At the r²SCAN+rVV10 with HSE06 band edges level, the anti-Ruddlesden–Popper Ca₄Bi₂O(001)/tetragonal SnO₂(110) interface, coincidence cell 2 shows a valence band discontinuity ΔE_v (positive if higher in the film) of 4.29 eV and a conduction band discontinuity ΔE_c (positive if higher in the film) of 2.36 eV.
At the r²SCAN+rVV10 with HSE06 band edges level, R3m ZrCl2(0001) on Ia-3 Mg3P2(100) shows a valence band discontinuity ΔE_v (positive if higher in the film) of 1.13 eV and a conduction band discontinuity ΔE_c (positive if higher in the film) of 0.27 eV.
According to r²SCAN+rVV10 with HSE06 band edges, the cubic Gd₃Ga₅O₁₂(110)/SiC(110) [F4̄3m] interface (remark: 4f levels left out) has a valence band discontinuity ΔE_v (positive if higher in the film) of -2.37 eV and a conduction band discontinuity ΔE_c (positive if higher in the film) of 0.601 eV.
At the r²SCAN+rVV10 with HSE06 band edges level, C2/c Y2MoO6(100) on Fm-3m CaF2(110) shows a valence band discontinuity ΔE_v (positive if higher in the film) of 3.63 eV and a conduction band discontinuity ΔE_c (positive if higher in the film) of -2.53 eV.
At the r²SCAN+rVV10 with HSE06 band edges level, the perovskite NdScO₃(100)/tetragonal AlInP₂(112) [zincblende (110)] interface (remark: 4f levels left out) shows a valence band discontinuity ΔE_v (positive if higher in the film) of -2.47 eV and a conduction band discontinuity ΔE_c (positive if higher in the film) of 1.47 eV.
According to r²SCAN+rVV10 with HSE06 band edges, F-43m CdTe(100) on Pmn21 Cu2HgSiS4(110) has a valence band discontinuity ΔE_v (positive if higher in the film) of 0.27 eV and a conduction band discontinuity ΔE_c (positive if higher in the film) of -0.08 eV.
According to r²SCAN+rVV10 with HSE06 band edges, the hexagonal BaAgSb(0001)/hexagonal WSe₂(0001) interface has a valence band discontinuity ΔE_v (positive if higher in the film) of 1.63 eV and a conduction band discontinuity ΔE_c (positive if higher in the film) of 0.568 eV.
According to r²SCAN+rVV10 with HSE06 band edges, the rhombohedral ZrCl₂(0001)/tetragonal TeO₂(100) interface has a valence band discontinuity ΔE_v (positive if higher in the film) of 2.13 eV and a conduction band discontinuity ΔE_c (positive if higher in the film) of -0.63 eV.
According to r²SCAN+rVV10 with HSE06 band edges, F-43m InSb(100) on Pnma BiF3(010) has a valence band discontinuity ΔE_v (positive if higher in the film) of 4.45 eV.
At the r²SCAN+rVV10 with HSE06 band edges level, the hexagonal CuScO₂(112̄2)/cubic BaSnO₃(100) interface, coincidence cell 2 shows a valence band discontinuity ΔE_v (positive if higher in the film) of 0.717 eV and a conduction band discontinuity ΔE_c (positive if higher in the film) of 1.78 eV.
According to r²SCAN+rVV10 with HSE06 band edges, P63/mmc CuScO2(11-22) on Ima2 Sr2In2O5(100) has a valence band discontinuity ΔE_v (positive if higher in the film) of 0.297 eV and a conduction band discontinuity ΔE_c (positive if higher in the film) of 1.65 eV.
At the r²SCAN+rVV10 with HSE06 band edges level, the trigonal MgAl₂C₂(101̄1)/monoclinic ZnSiO₃(110) interface shows a valence band discontinuity ΔE_v (positive if higher in the film) of 2.88 eV and a conduction band discontinuity ΔE_c (positive if higher in the film) of -0.14 eV.
At the r²SCAN+rVV10 with HSE06 band edges level, the tetragonal GeO₂(101)/monoclinic LaNbO₄(110) interface shows a valence band discontinuity ΔE_v (positive if higher in the film) of -0.410 eV and a conduction band discontinuity ΔE_c (positive if higher in the film) of -1.92 eV.
According to r²SCAN+rVV10 with HSE06 band edges, the orthorhombic Rb₂PtS₂(001)/cubic Gd₂O₃(110) interface (remark: 4f levels left out) has a valence band discontinuity ΔE_v (positive if higher in the film) of 1.78 eV and a conduction band discontinuity ΔE_c (positive if higher in the film) of -1.21 eV.
At the r²SCAN+rVV10 with HSE06 band edges level, Pmc21 ScAlN2(100) [wurtzite (11-20)] on P-4m2 InGaSb2(100) [zincblende (110)] shows a valence band discontinuity ΔE_v (positive if higher in the film) of -2.44 eV and a conduction band discontinuity ΔE_c (positive if higher in the film) of 1.66 eV.
According to r²SCAN+rVV10 with HSE06 band edges, Fm-3m MgO(100) on R-3m CdCN2(11-20) has a valence band discontinuity ΔE_v (positive if higher in the film) of -1.09 eV and a conduction band discontinuity ΔE_c (positive if higher in the film) of 2.01 eV.